Computed values

Compound  Symmetry  Case  Method  Result
CdInAsS  R3m  neutral Cd vacancy, Cd-rich  r²SCAN+rVV10  unrelaxed formation energy 3.39 eV; change of net moment 0.0 μB
Be₅Te₃Se₂  I-4m2  neutral Be vacancy, site 4e at 0 0 0.2, Be-rich  DFT-r2SCAN  unrelaxed formation energy 2.49 eV
LiEu₄B₃N₆  Im-3m  neutral Li vacancy, Li-rich  DFT-r2SCAN  unrelaxed formation energy 1.61 eV; change of net moment -1 μB
Cd3BeTe4  I-42m  neutral Te vacancy, Te-rich  r²SCAN+rVV10  unrelaxed formation energy 4.12 eV; change of net moment 0.0 μB